Computed values

When interstitial H in PbFCl-type YSF is calculated with DD-RSH-CAM, the transition level above valence band (+1/0) is 2.75 eV and the transition level below conduction band (+1/0) is 0.02 eV.
When a Te interstitial in Sr$_{2}$TeF$_{2}$ (space group I4/mmm, #139) is calculated with HSE06 (remark: further charges may be stable), the transition level above valence band (0/-2) is 2.76 eV and the transition level below conduction band (0/-2) is 0.37 eV.
We ran DD-RSH-CAM on a Te vacancy in wurtzite MgTe and found that its transition level above valence band (+2/0) is 2.22 eV, its transition level below conduction band (+2/0) is 1.86 eV, its transition level above valence band (0/-1) is 3.32 eV, its transition level below conduction band (0/-1) is 0.75 eV, its transition level above valence band (-1/-2) is 3.70 eV and its transition level below conduction band (-1/-2) is 0.38 eV.
We ran DD-RSH-CAM on F on the Te site in ordered MgTe$_{0.25}$Se$_{0.5}$S$_{0.25}$ (space group P$\bar{4}$m2, #115) and found that its transition level above valence band (+1/0) is 2.38 eV, its transition level below conduction band (+1/0) is 1.26 eV, its transition level above valence band (0/-1) is 2.78 eV and its transition level below conduction band (0/-1) is 0.86 eV.
When interstitial H in AgPO$_{3}$ (space group P2$_{1}$/c, #14) is calculated with HSE06, the transition level above valence band (+1/-1) is 2.87 eV and the transition level below conduction band (+1/-1) is 0.96 eV.
When F on S's site in HfS2 (space group R-3m) is calculated with HSE06, the transition level above valence band (+1/0) is 1.76 eV and the transition level below conduction band (+1/0) is 0.02 eV.
We ran HSE06 on Y on the Hf site adjacent to Mg on the Hf site in ordered Hf$_{0.5}$Zr$_{0.5}$O$_{2}$ (space group Pc, #7) (modeled as an ordered alloy) (remark: Mg_Hf–Y_Hf(-3) can rearrange into a lower defect; Mg_Hf–Y_Hf can rearrange into a lower defect) and found that its transition level above valence band (-1/-3) is 1.63 eV and its transition level below conduction band (-1/-3) is 3.95 eV.
We ran r2SCAN with HSE06 band edges on F on the O site in Ba$_{3}$Nb$_{2}$O$_{2}$(PO$_{4}$)$_{4}$ (space group P$\bar{1}$, #2) (Wyckoff 2i, at 0.23 0.57 0.6 in direct coordinates) and found that its transition level above valence band (+1/0) is 3.47 eV and its transition level below conduction band (+1/0) is 1.43 eV.
When a Se vacancy in B1 SrSe is calculated with r2SCAN+rVV10 with HSE06 band edges (remark: further charges may be stable), the transition level above valence band (+2/+1) is 1.24 eV, the transition level below conduction band (+2/+1) is 1.83 eV, the transition level above valence band (+1/0) is 2.51 eV and the transition level below conduction band (+1/0) is 0.55 eV.
When Y on the Hf site adjacent to B on the Si site in zircon-type HfSiO$_{4}$ is calculated with r²SCAN, the transition level above valence band (0/-1) is 0.42 eV and the transition level above valence band (-1/-2) is 0.90 eV.
We ran r2SCAN with HSE06 band edges on Mg on the Sc site in Sc$_{11}$Nb$_{3}$O$_{24}$ (space group P1, #1) (site 1a: 0.02 0.8 0.68) (remark: further charges may be stable) and found that its transition level above valence band (0/-1) is 0.93 eV and its transition level below conduction band (0/-1) is 3.87 eV.
When Ti on Hf's site next to interstitial F in monoclinic HfO2 (space group P21/c) is calculated with r²SCAN (remark: the host may rearrange around Ti_Hf–F_i(0); Ti_Hf–F_i can rearrange into a lower defect), the transition level above valence band (0/-1) is 0.67 eV.
We ran HSE06 on interstitial H in Pb$_{5}$O$_{4}$(SO$_{4}$) (space group P2$_{1}$/c, #14) and found that its transition level above valence band (+1/-1) is 2.86 eV and its transition level below conduction band (+1/-1) is 0.58 eV.
When a H vacancy in C$_{10}$H$_{10}$Na$_{2}$O$_{8}$S$_{2}$ (space group P2$_{1}$/c, #14) (4e site (0.32, 0.24, 0.87)) is calculated with HSE06, the transition level above valence band (0/-1) is 3.31 eV and the transition level below conduction band (0/-1) is 0.43 eV.
When Ti on the W site in amorphous tungsten-oxygen (25 at.% W and 75 at.% O) (averaged over sites) is calculated with HSE06 (remark: this method failed its lab check; a learned potential made the glass; the carrier often lies away from the defect), the transition level above valence band (-2/-3) is 3.55 eV and the transition level below conduction band (-2/-3) is 0.22 eV.
When F on the O site in M-YTaO$_{4}$ (Wyckoff site 8f, x = 0.16, y = 0.29, z = 0.66) is calculated with r2SCAN with HSE06 band edges, the transition level above valence band (+1/0) is 4.40 eV and the transition level below conduction band (+1/0) is 1.32 eV.
When an O vacancy in Sr$_{2}$CaWO$_{6}$ (space group I4/m, #87) (4e site (0, 0, 0.27)) is calculated with DD-RSH-CAM (remark: further charges may be stable; The perfect crystal gains by a distortion that a defect or a carrier set off in another calculation, so it is probably unstable at 0 K, and these numbers are for the undistorted form), the transition level above valence band (+2/+1) is 4.60 eV, the transition level below conduction band (+2/+1) is 1.29 eV, the transition level above valence band (+1/0) is 5.22 eV and the transition level below conduction band (+1/0) is 0.68 eV.
When Ga on the Al site adjacent to C on the Al site in sapphire (Al$_{2}$O$_{3}$) is calculated with PBE0 (remark: C_Al–Ga_Al(-4) has rearranged away from the named sites; the host may rearrange around C_Al–Ga_Al(-4); C_Al–Ga_Al(-4) may not be converged; C_Al–Ga_Al(-5) can rearrange into a lower defect; C_Al–Ga_Al(-5) has rearranged away from the named sites; the host may rearrange around C_Al–Ga_Al(-5); some electrons of C_Al–Ga_Al(-5) may be the host's own; C_Al–Ga_Al(-5) may not be converged), the transition level above valence band (-4/-5) is 8.30 eV.
When Fe on Ge's site in zinc-blende GeSi (space group F-43m) is calculated with r2SCAN with HSE06 band edges (remark: further charges may be stable), the transition level above valence band (0/-1) is 0.48 eV, the transition level below conduction band (0/-1) is 0.62 eV, the transition level above valence band (-1/-2) is 1.00 eV and the transition level below conduction band (-1/-2) is 0.09 eV.
When P on the Si site in amorphous silicon-nitrogen-oxygen (40 at.% Si, 40 at.% N and 20 at.% O) (averaged over sites) is calculated with HSE06 (remark: this method failed its lab check in oxides; a learned potential made the glass), the transition level above valence band (+1/0) is 3.29 eV, the transition level below conduction band (+1/0) is 1.39 eV, the transition level above valence band (0/-1) is 2.75 eV, the transition level below conduction band (0/-1) is 1.94 eV, the transition level above valence band (+1/-1) is 3.02 eV and the transition level below conduction band (+1/-1) is 1.66 eV.
When a Cd vacancy in ordered CdSn$_{0.5}$Ge$_{0.5}$P$_{2}$ (space group I$\bar{4}$, #82) (2c lattice site at (0, 0.5, 0.25) in reduced coordinates) is calculated with r2SCAN with HSE06 band edges (remark: further charges may be stable), the transition level above valence band (+2/+1) is 0.41 eV, the transition level below conduction band (+2/+1) is 0.99 eV, the transition level above valence band (+1/-2) is 0.45 eV and the transition level below conduction band (+1/-2) is 0.94 eV.
When Ni on the Mg site in ordered Mg$_{0.5}$Zn$_{0.5}$Se (space group I$\bar{4}$2d, #122) is calculated with r2SCAN+rVV10 with HSE06 band edges, the transition level above valence band (+1/0) is 0.49 eV, the transition level below conduction band (+1/0) is 2.57 eV, the transition level above valence band (0/-1) is 2.28 eV and the transition level below conduction band (0/-1) is 0.78 eV.
When interstitial Li in amorphous lanthanum-aluminum-oxygen (20 at.% La, 20 at.% Al and 60 at.% O) (averaged over sites) is calculated with HSE06 (remark: this method failed its lab check; a learned potential made the glass), the transition level above valence band (+1/0) is 4.66 eV and the transition level below conduction band (+1/0) is 0.60 eV.
When La on Hg's site in HgZn2Te3 (space group Cc) is calculated with r2SCAN+rVV10 with HSE06 band edges (remark: further charges may be stable), the transition level above valence band (+1/-1) is 1.31 eV and the transition level below conduction band (+1/-1) is 0.12 eV.
When Co on the Zr site in polar orthorhombic ZrO$_{2}$ is calculated with r2SCAN with HSE06 band edges, the transition level above valence band (0/-1) is 1.48 eV, the transition level below conduction band (0/-1) is 4.02 eV, the transition level above valence band (-1/-2) is 2.29 eV, the transition level below conduction band (-1/-2) is 3.20 eV, the transition level above valence band (-2/-3) is 4.90 eV and the transition level below conduction band (-2/-3) is 0.59 eV.
When Fe on the Sr site in Sr$_{4}$BiI$_{5}$ (space group C2/m, #12) (Wyckoff 4i, at 0.5 0 0.76 in direct coordinates) is calculated with r2SCAN+rVV10 with HSE06 band edges, the transition level above valence band (0/-1) is 1.32 eV and the transition level below conduction band (0/-1) is 0.67 eV.
We ran DD-RSH-CAM on a N vacancy in LiAl(NH$_{2}$)$_{4}$ (space group P2$_{1}$/c, #14) (4e site (0.21, 0.54, 0.23)) (remark: further charges may be stable) and found that its transition level above valence band (+1/0) is 5.12 eV and its transition level below conduction band (+1/0) is 2.32 eV.
When N on the O site in ordered Mg$_{0.75}$Cd$_{0.125}$Zn$_{0.125}$O (space group P4/mmm, #123) (2f site at (0, 0.5, 0)) is calculated with DD-RSH-CAM (remark: further charges may be stable), the transition level above valence band (0/-1) is 1.91 eV and the transition level below conduction band (0/-1) is 2.68 eV.
When a Sn vacancy in ilmenite ZnSnO$_{3}$ is calculated with r2SCAN with HSE06 band edges (remark: further charges may be stable), the transition level above valence band (+1/0) is 1.77 eV, the transition level below conduction band (+1/0) is 1.59 eV, the transition level above valence band (0/-2) is 2.18 eV, the transition level below conduction band (0/-2) is 1.17 eV, the transition level above valence band (-2/-3) is 2.40 eV and the transition level below conduction band (-2/-3) is 0.96 eV.
We ran HSE06 on vanadium on the Mg site in double perovskite Ca$_{2}$MgWO$_{6}$ and found that its transition level above valence band (+3/+2) is 1.91 eV, its transition level below conduction band (+3/+2) is 2.94 eV, its transition level above valence band (+2/+1) is 2.73 eV, its transition level below conduction band (+2/+1) is 2.12 eV, its transition level above valence band (+1/0) is 3.90 eV and its transition level below conduction band (+1/0) is 0.95 eV.
When an O vacancy in Ba$_{3}$Sc(CO$_{3}$)F$_{7}$ (space group Cmcm, #63) (Wyckoff position 8g (0.1, 0.59, 0.25)) is calculated with DD-RSH-CAM (remark: further charges may be stable), the transition level above valence band (-1/-2) is 9.47 eV and the transition level below conduction band (-1/-2) is 0.98 eV.
When Mn on the Ta site in Tl$_{3}$Cu$_{3}$Ta$_{2}$S$_{8}$ (space group C2, #5) is calculated with r2SCAN+rVV10 with HSE06 band edges, the transition level above valence band (0/-1) is 1.28 eV, the transition level below conduction band (0/-1) is 1.34 eV, the transition level above valence band (-1/-2) is 1.54 eV and the transition level below conduction band (-1/-2) is 1.08 eV.